Simulation summary

r²SCAN run on Cs2CuNbTe4 [C2] finished: unit cell volume = 652.5 Å³, number of atoms in the cell = 16
LDA run on AgGaCl4 [I-4] (remark: doubtful: it relaxed to a cell whose proportions differ from the given one's by over 8%) finished: cell volume (Z = 2) = 294.6 Å³